Computed values

Formula & Symmetry & System & Method & Result \\
\hline
Li2MgIrO4 & P2/m & neutral Mg vacancy, 32-atom cell, from the pure elements & MACE-MPA-0 (machine-learned potential) & formation energy E$_{f}$ 5.15 eV \\
Te$_{2}$As$_{2}$S & #166 & ultrathin sheet, 2 layers & PET-OMat-S+D3(BJ) (machine-learned potential) & energy of cleavage 0.44 J m⁻² \\
tetragonal Si$_{3}$Ge(112) [diamond structure (110)]/hexagonal GaN(11$\bar{2}$0) interface & - & - & r2SCAN+rVV10 & work of separation 2.43 J m⁻²; shortest film–substrate distance 1.78 Å; interface dipole 0.54 eV \\
Nd3Pd6Sb5 & Pmmn & - & Meep, on r2SCAN & 365 nm extinction ratio as a wire-grid polarizer 24.8 dB; transmittance of the wire-grid polariser at a wavelength of 365 nm 65 % \\
AgAlSbS$_{4}$ & #74 & - & r²SCAN & Ag-4d N(E$_{F}$) per eV per Ag atom 0.077; Al-3p N(E$_{F}$) per eV per Al atom 0.006; Sb-5s N(E$_{F}$) per eV per Sb atom 0.48; Sb-5p N(E$_{F}$) per eV per Sb atom 0.032; S-3p N(E$_{F}$) per eV per S atom 0.37 \\
NiCo$_{2}$TiO$_{6}$ & #146 & - & PET-OMat-S (machine-learned potential) & bulk elastic modulus 186 GPa \\
Ru$_{2}$WGa & #225 & - & r²SCAN & calculated E$_{g}$ (with SOC) 0.00 eV \\
TaNi$_{2}$B$_{4}$ & #71 & - & r²SCAN & ρ × λ (worst axis) 27.6 ×10⁻¹⁶ Ω m² \\
Co2NiAlC & P4/mmm & - & r²SCAN & largest spin magnetic moment in an atom-centered sphere 0.94 μB; average spin splitting in the highest 1 eV of occupied states 0.295 eV; mean spin splitting ⟨ΔE$_{s}$⟩ of the empty bands (lowest 1 eV) 0.33 eV; largest transport spin polarization 5 %; energy of the most stable non-altermagnetic spin configuration with respect to the most stable altermagnetic one 0.0 meV per magnetic atom \\
K2S3 & Cmc21 & holes & r2SCAN+SOC & Seebeck coefficient S at T = 300 K and doping concentration 1e+18 cm⁻³ 695 uV/K; Seebeck coefficient S at T = 300 K and doping concentration 1e+19 cm⁻³ 496 uV/K; Seebeck coefficient S at T = 300 K and doping concentration 1e+20 cm⁻³ 299 uV/K; Seebeck coefficient S at T = 300 K and doping concentration 1e+21 cm⁻³ 110 uV/K \\
Y$_{5}$Co$_{4}$Si$_{10}$ & #127 & - & r²SCAN & E$_{form}$ -0.68 eV atom⁻¹ \\
PtTeCl$_{2}$ & #11 & - & rVV10 & lowest zone-centre optic mode frequency (negative when imaginary) 41.14 cm^-1 \\